First-principles data

1. tetragonal Rb₃KPo₂ (P-4m2): r²SCAN+rVV10 ΔHf -1.05 eV/atom
2. 4H-SiC (P6₃mc), N_Si: r²SCAN, against HSE06's band edges EC − ED 1.31 eV, acceptor ionization energy 2.36 eV, min(ET − EV, EC − ET) for the deepest defect level 1.31 eV
3. tetragonal NbTcO₄ (I4₁md): r2SCAN meta-GGA splitting between the top valence band and the next same-spin band 0.37 eV
4. hexagonal CePdP(11-20) surface (P6₃/mmc), 4.1 Å thick: r2SCAN meta-GGA maximum local spin moment 0.932 μB
5. monoclinic Cu₂CdSiSTeSe₂ (Cm): r2SCAN meta-GGA ΔHf -0.44 eV/atom
6. trigonal BiAuSe (P3m1): r²SCAN+rVV10 plasma frequency 4.20 eV, root-mean-square Fermi velocity 7.64 ×10⁵ m/s, ρλ 23.2 ×10⁻¹⁶ Ω m², min. plasma freq. 4.10 eV, ωp,max 4.38 eV, product of bulk resistivity and mean free path (ρ0λ) along the optimal axis 20.4 ×10⁻¹⁶ Ω m²
7. MgInCrO4 (P4122): r²SCAN+U bulk-to-shear modulus ratio 2.73, speed of sound (longitudinal) 7.02 km s⁻¹, shear sound velocity 3.48 km s⁻¹, mean sound velocity vm 3.91 km s⁻¹, Debye temperature θD 518 K, κL,min 1.5 W/(m K)
8. hexagonal Y₃IrPt₂Zn₃ (P-62m): r2SCAN meta-GGA bulk modulus K 113 GPa
9. orthorhombic Zr₄Ru₃Cu (Pmmm): r2SCAN meta-GGA ħω_p (intraband, unscreened) 4.41 eV, lowest principal unscreened plasma frequency 3.62 eV, lowest plasmon energy ħω_pl 12.75 eV, −ε1/ε2 at 633 nm 0.11, opaque-surface solar absorptance α_sol 43 %, daylight transmittance of a 10 nm film 25 %
10. triclinic TlSn₂MoF₈ (P-1): r²SCAN+U effective DOS Nv (T = 300 K) 3.4e+19 cm^-3, splitting between the top valence band and the next same-spin band 0.30 eV, energy distance to the opposite-spin VBM 0.39 eV
11. HfTi3O8 (C222): r2SCAN meta-GGA density 5.17 g/cm³, formation energy ΔEcp relative to the most competing phases 26 meV per atom, E_coh 7.01 eV/atom
12. hexagonal Zr₂Fe₃Ga (P6₃/mmc): r2SCAN meta-GGA largest local spin moment inside an integration sphere 2.45 μB, energy difference E_non-AM − EAM between the most stable non-altermagnetic and altermagnetic orders -312 meV per magnetic atom
13. orthorhombic Ba₇Ca₅ (Cmmm): r2SCAN meta-GGA E_coh 2.02 eV/atom, density 2.89 g/cm³
14. Nb4Mo3Re (Pmmm): r2SCAN meta-GGA niobium 4d occupation number per atom 4.1, centre of gravity of the occupied Nb 4d states with respect to the Fermi energy -2.31 eV, molybdenum 4d occupation number per atom 5.2, centre of gravity of the occupied Mo 4d states with respect to the Fermi energy -2.08 eV, rhenium 5d occupation number per atom 5.9, centre of gravity of the occupied Re 5d states with respect to the Fermi energy -2.57 eV
15. Zr6PdC4 (Cmcm): r2SCAN meta-GGA CIELAB lightness L* 71, CIELAB a* (+ red, − green) 1, CIELAB b* (+ yellow, − blue) 0.00, C* 1
16. trigonal BaLaNpO₆ (P-31c): r2SCAN meta-GGA energy separation ΔE to the next valence band 0.10 eV